Bi4CoRh3Te4 in No. 146 was studied in r²SCAN+rVV10, where its volume of the conventional unit cell (hexagonal axes) equals 821.2 Å³ and its number of formula units Z equals 3. Within DFT (PBEsol), W2V2CN3 in No. 65 is found to have a volume of the conventional unit cell (Z = 2) of 150.4 Å³. YGe3 in No. 63 was studied in hybrid DFT (HSE06), where its volume of the conventional unit cell (16 atoms) equals 328.4 Å³. SrGaAl2Si in No. 164 was studied in DFT (r2SCAN), where its volume of the conventional unit cell (10 atoms) equals 232.3 Å³. ScGaN2 in P-4m2 was studied in SevenNet-0 (machine-learned potential), where its volume of the conventional unit cell equals 52.86 Å³ and its number of atoms in the cell equals 4. Within DFT (PBEsol), PuOsB4 in No. 65 (remark: not the ground state) is found to have a volume of the conventional unit cell of 240.0 Å³ and a number of atoms in the cell of 24. hexagonal diamond Sn in P63/mmc was studied in SevenNet-l3i5 (machine-learned potential), where its volume of the conventional unit cell (4 atoms) equals 146.2 Å³. Within DFT (r2SCAN), TaNbNi in No. 70 is found to have a volume of the conventional unit cell (48 atoms) of 745.0 Å³ and a volume per atom of 15.52 Å³. Within TM, LiHfRhSi in F-43m is found to have a volume of the conventional unit cell (Z = 4) of 225.9 Å³. Within DFT (PBEsol), AlSiP in No. 156 is found to have a volume of the conventional unit cell (6 atoms) of 122.6 Å³. ScHf2As in Cmcm was studied in DFT (PBEsol), where its volume of the conventional unit cell equals 318.2 Å³ and its number of formula units Z equals 4. CrW2CN2 in No. 44 was studied in DFT (PBEsol) (remark: not the ground state), where its volume of the conventional unit cell (Z = 2) equals 116.3 Å³. CdScAsS in No. 160 was studied in DFT (LDA), where its volume of the conventional unit cell (hexagonal axes, 12 atoms) equals 307.2 Å³. Within r²SCAN+rVV10, Cs2In3 in No. 139 is found to have a volume of the conventional unit cell of 787.8 Å³, a number of atoms in the cell of 20 and a volume per atom of 39.39 Å³. cubic perovskite calcium stannate was studied in DFT (r2SCAN), where its volume of the conventional unit cell equals 64.94 Å³ and its number of formula units Z equals 1. Ca2SnSe3 in No. 12 was studied in DFT (r2SCAN), where its volume of the conventional unit cell (Z = 4) equals 645.1 Å³ and its volume per atom equals 26.88 Å³.